Simulation summary

Ac2 Ir1 O6 (#14); r²SCAN shifted to the HSE06 gap; long-wavelength limit of the optical refractive index n∞: 2.35; optical dielectric constant: 5.50; n at 589 nm: 2.86; long-wavelength birefringence: 0.099; optical anisotropy Δn (589 nm): 0.440; direct absorption onset at α = 1 μm⁻¹: 2.14 eV
KMnP (P4/nmm); r²SCAN shifted to the HSE06 gap; long-wavelength limit of the optical refractive index n∞: 2.65; optical dielectric constant: 7.00; n at 589 nm: 3.24; long-wavelength birefringence: 0.255; optical anisotropy Δn (589 nm): 0.616; direct absorption onset at α = 1 μm⁻¹: 2.08 eV
Cs1 Hf1 S3 (#15); r²SCAN+rVV10 shifted to the HSE06 gap; long-wavelength limit of the optical refractive index n∞: 2.22; optical dielectric constant: 4.94; n at 589 nm: 2.36; long-wavelength birefringence: 0.173; optical anisotropy Δn (589 nm): 0.251; direct absorption onset at α = 1 μm⁻¹: 2.78 eV
CrTiV2O6 (R3); r²SCAN+U shifted to the HSE06 gap; long-wavelength limit of the optical refractive index n∞: 2.76; optical dielectric constant: 7.62; n at 589 nm: 3.29; long-wavelength birefringence: 0.121; optical anisotropy Δn (589 nm): 0.822; direct absorption onset at α = 1 μm⁻¹: 1.62 eV
Be2 F6 Sr1 (#15); r²SCAN shifted to the HSE06 gap; long-wavelength limit of the optical refractive index n∞: 1.42; optical dielectric constant: 2.00; n at 589 nm: 1.42; long-wavelength birefringence: 0.004; optical anisotropy Δn (589 nm): 0.004; Abbe value: 130
Mg2 N4 Si1 Sn1 (#121); r²SCAN shifted to the HSE06 gap; long-wavelength limit of the optical refractive index n∞: 2.15; optical dielectric constant: 4.64; n at 589 nm: 2.23; long-wavelength birefringence: 0.098; optical anisotropy Δn (589 nm): 0.114; Abbe value: 20
Be1 Ge1 O4 Sr1 (#82); r²SCAN shifted to the HSE06 gap; long-wavelength limit of the optical refractive index n∞: 1.68; optical dielectric constant: 2.82; n at 589 nm: 1.69; long-wavelength birefringence: 0.013; optical anisotropy Δn (589 nm): 0.013; Abbe value: 59
A-site-ordered perovskite NdCu3Fe4O12; r²SCAN+U shifted to the HSE06 gap (remark: 4f levels left out); long-wavelength limit of the optical refractive index n∞: 2.79; optical dielectric constant: 7.80; n at 589 nm: 3.83; direct absorption onset at α = 1 μm⁻¹: 2.11 eV; computed blueshift of the absorption onset from the bandgap: 0.00 eV; direct absorption onset at α = 10 μm⁻¹: 2.24 eV
Sr3LuFeO6 (R-3c); r²SCAN+U shifted to the HSE06 gap; long-wavelength limit of the optical refractive index n∞: 1.96; optical dielectric constant: 3.86; n at 589 nm: 2.01; long-wavelength birefringence: 0.088; optical anisotropy Δn (589 nm): 0.103; Abbe value: 26
Li4 O6 Rh1 Ti1 (#5); r²SCAN shifted to the HSE06 gap; long-wavelength limit of the optical refractive index n∞: 2.37; optical dielectric constant: 5.60; n at 589 nm: 2.19; long-wavelength birefringence: 0.423; optical anisotropy Δn (589 nm): 1.281; direct absorption onset at α = 1 μm⁻¹: 1.67 eV
I4 In1 Rb3 (#65); r²SCAN+rVV10 shifted to the HSE06 gap; long-wavelength limit of the optical refractive index n∞: 1.88; optical dielectric constant: 3.53; n at 589 nm: 1.95; long-wavelength birefringence: 0.008; optical anisotropy Δn (589 nm): 0.009; Abbe value: 15
Rb2TiCl2F4 (C2/m); r²SCAN shifted to the HSE06 gap; long-wavelength limit of the optical refractive index n∞: 1.62; optical dielectric constant: 2.62; n at 589 nm: 1.65; long-wavelength birefringence: 0.109; optical anisotropy Δn (589 nm): 0.130; Abbe value: 33
Ba2 La1 O6 Ru1 (#12); r²SCAN shifted to the HSE06 gap; long-wavelength limit of the optical refractive index n∞: 2.23; optical dielectric constant: 4.99; n at 589 nm: 2.35; long-wavelength birefringence: 0.026; optical anisotropy Δn (589 nm): 0.047; direct absorption onset at α = 1 μm⁻¹: 3.01 eV
Cl3 Eu1 In1 (#63); r²SCAN+rVV10 shifted to the HSE06 gap; long-wavelength limit of the optical refractive index n∞: 1.91; optical dielectric constant: 3.64; n at 589 nm: 1.99; long-wavelength birefringence: 0.042; optical anisotropy Δn (589 nm): 0.071; direct absorption onset at α = 1 μm⁻¹: 2.44 eV
Mn1 N4 Th2 (#139); r²SCAN shifted to the HSE06 gap; long-wavelength limit of the optical refractive index n∞: 3.58; optical dielectric constant: 12.8; n at 589 nm: 3.70; long-wavelength birefringence: 0.096; optical anisotropy Δn (589 nm): 0.253; direct absorption onset at α = 1 μm⁻¹: 0.94 eV
F7 Th1 Tl3 (#8); r²SCAN shifted to the HSE06 gap; long-wavelength limit of the optical refractive index n∞: 1.73; optical dielectric constant: 2.99; n at 589 nm: 1.76; long-wavelength birefringence: 0.042; optical anisotropy Δn (589 nm): 0.050; Abbe value: 32
K2Pb2Ge2O7 (P-3); r²SCAN shifted to the HSE06 gap; long-wavelength limit of the optical refractive index n∞: 1.88; optical dielectric constant: 3.53; n at 589 nm: 1.93; long-wavelength birefringence: 0.043; optical anisotropy Δn (589 nm): 0.057; Abbe value: 22
Au2 Fe1 In1 O6 (#15); r²SCAN+U shifted to the HSE06 gap; long-wavelength limit of the optical refractive index n∞: 2.47; optical dielectric constant: 6.12; n at 589 nm: 2.64; long-wavelength birefringence: 0.479; optical anisotropy Δn (589 nm): 0.570; direct absorption onset at α = 1 μm⁻¹: 2.53 eV
Sc3AlO6 (R-3); r²SCAN shifted to the HSE06 gap; long-wavelength limit of the optical refractive index n∞: 1.92; optical dielectric constant: 3.71; n at 589 nm: 1.95; long-wavelength birefringence: 0.006; optical anisotropy Δn (589 nm): 0.006; Abbe value: 46
C16H8F4N2 (#15); r²SCAN+rVV10 shifted to the HSE06 gap; long-wavelength limit of the optical refractive index n∞: 1.84; optical dielectric constant: 3.39; n at 589 nm: 1.90; long-wavelength birefringence: 0.478; optical anisotropy Δn (589 nm): 0.554; Abbe value: 18
S3 Sb16 Se21 (#2); r²SCAN+rVV10 shifted to the HSE06 gap; long-wavelength limit of the optical refractive index n∞: 3.79; optical dielectric constant: 14.3; n at 589 nm: 5.14; long-wavelength birefringence: 0.632; optical anisotropy Δn (589 nm): 1.502; direct absorption onset at α = 1 μm⁻¹: 1.60 eV
Cr1 I2 O10 Th1 (#19); r²SCAN shifted to the HSE06 gap; long-wavelength limit of the optical refractive index n∞: 2.08; optical dielectric constant: 4.35; n at 589 nm: 2.16; long-wavelength birefringence: 0.119; optical anisotropy Δn (589 nm): 0.132; Abbe value: 20
C18H11BF2N2O2 (#4); r²SCAN+rVV10 shifted to the HSE06 gap; long-wavelength limit of the optical refractive index n∞: 2.03; optical dielectric constant: 4.11; n at 589 nm: 2.47; long-wavelength birefringence: 0.668; optical anisotropy Δn (589 nm): 1.190; direct absorption onset at α = 1 μm⁻¹: 2.37 eV
I1 In1 S4 Sb2 (#12); r²SCAN+rVV10 shifted to the HSE06 gap; long-wavelength limit of the optical refractive index n∞: 3.16; optical dielectric constant: 10.0; n at 589 nm: 3.79; long-wavelength birefringence: 0.280; optical anisotropy Δn (589 nm): 0.392; direct absorption onset at α = 1 μm⁻¹: 1.89 eV